Computed values

[rMS-RPBEl] trigonal HgZn7S7Se (P3m1): theoretical smallest direct gap = 0.569 eV
[r2SCAN+rVV10] F-43m TiPtGe(110) on P21/m ZrS3(001): work of separation = 1.52 J/m², shortest distance across = 2.28 Å, interface dipole = -0.40 eV